Calculated properties

At the PBE level, orthorhombic CrMoRu₆ [Pmm2] shows a unit cell volume (8 atoms) of 110.3 Å³.

At the r2SCAN+rVV10 level, rhombohedral AlPdSr₂ [R3m] shows a unit cell volume (hexagonal axes) of 405.0 Å³, a number of atoms in the cell of 12 and a volume per atom of 33.75 Å³.